Simulation summary

We ran r2SCAN on Cr₃La (space group C2/m, no. 12) and found that its unit cell volume (Z = 6) is 505.7 Å³ and its volume per atom is 21.07 Å³.
We ran rVV10 on SnHfNb2S8 (space group P2/m) and found that its cell volume (Z = 1) is 262.9 Å³.
When GeSi₇ (space group Cmm2, no. 35) is calculated with LDA, the unit cell volume is 342.3 Å³ and the number of formula units Z is 2.
When V₃FeO₈ (space group Cm, no. 8) is calculated with r2SCAN+U, the unit cell volume is 276.5 Å³ and the number of formula units Z is 2.
We ran MACE-MPA-0 (machine-learned potential) on AlInO₂ (space group P6₃/mmc, no. 194) and found that its volume of the conventional unit cell (8 atoms) is 100.1 Å³ and its volume per atom is 12.52 Å³.
When Cu₃AsS₄ (space group Pc, no. 7) is calculated with PET-OMAD-S (machine-learned potential), the conventional cell volume (Z = 2) is 284.3 Å³.
We ran PET-MAD-S 1.6+D3(BJ) (machine-learned potential) on cubic double perovskite GaSr₂SbO₆ and found that its cell volume is 484.7 Å³, its number of atoms in the cell is 40 and its volume per atom is 12.12 Å³.
We ran PBE on SmTmO2Cl2 (space group Pmma) and found that its cell volume is 209.4 Å³ and its number of atoms in the cell is 12.
We ran r2SCAN+rVV10 on Sc2RuSi2 (space group C2/m) and found that its unit cell volume is 340.6 Å³ and its number of formula units Z is 4.
When Hg₃Mg₃SeS₅ (space group Cm, no. 8) is calculated with PET-OMat-S (machine-learned potential), the conventional cell volume (Z = 2) is 613.5 Å³.
When Co₂HfMg (space group Fm3̄m, no. 225) is calculated with LDA, the unit-cell volume (Z = 4) is 214.8 Å³.
When InNaAs (space group C2/m, no. 12) is calculated with LDA, the volume of the conventional unit cell is 285.7 Å³ and the number of atoms in the cell is 12.
We ran PBE+U on Cr₃Li₂SbO₈ (space group R3̄m, no. 166) and found that its cell volume V (hexagonal axes) is 467.5 Å³, its number of atoms in the cell is 42 and its volume per atom is 11.13 Å³.
When FeCuBr₂I₂ (space group C2, no. 5) is calculated with MACE-MPA-0 (machine-learned potential), the unit cell volume (Z = 2) is 442.5 Å³ and the volume per atom is 36.88 Å³.
When MnCoBaGe₂ (space group Fdd2, no. 43) is calculated with SevenNet-0 (machine-learned potential), the unit cell volume is 833.9 Å³ and the number of formula units Z is 8.
We ran optB88-vdW on In₂ScYN₄ (space group Cm, no. 8) and found that its cell volume (Z = 2) is 211.8 Å³ and its volume per atom is 13.24 Å³.
When Hf₃AsN (space group Cmcm, no. 63) is calculated with r2SCAN, the unit cell volume (20 atoms) is 319.8 Å³.
When C3H8ClNO4 (space group P21/c) is calculated with SevenNet-l3i5+D3(BJ) (machine-learned potential), the volume of the unit cell (Z = 4) is 603.5 Å³.
When Ba₃B₂O₆ (space group R3̄c, no. 167) is calculated with r2SCAN, the unit cell volume (hexagonal axes) is 1061 Å³ and the number of formula units Z is 6.
We ran BEEF-vdW on chalcopyrite GaCuTe₂ (space group I4̄2d, no. 122) and found that its unit cell volume (16 atoms) is 465.8 Å³.
When Ge₃C (space group R3̄m, no. 166) is calculated with HSE06, the unit cell volume (hexagonal axes) is 413.2 Å³, the number of formula units Z is 6 and the volume per atom is 17.22 Å³.
When IrCoCu₂S₄ (space group Pm, no. 6) is calculated with N12, the unit-cell volume (Z = 1) is 134.2 Å³.
When CdPb₄Te₂Se₃ (space group Cm, no. 8) is calculated with PBEsol, the cell volume V is 580.6 Å³ and the number of formula units Z is 2.
We ran CHGNet 0.3.0 (machine-learned potential) on WTiC₂ (space group R3̄m, no. 166) and found that its unit-cell volume (hexagonal axes) is 248.7 Å³ and its number of atoms in the cell is 24.